Calculations on a neutral selenium monovacancy in ordered ZnTe₀.₂Se₀.₈ (I4̄m2) with r²SCAN+rVV10 yield a total magnetic moment difference (cell with one vacancy minus perfect cell) of 0.00 μ_B.
With r²SCAN+rVV10, we obtain for Tl₃AlCl₆ (Cmc2₁) a mean atomic volume of 32.2 A^3/atom.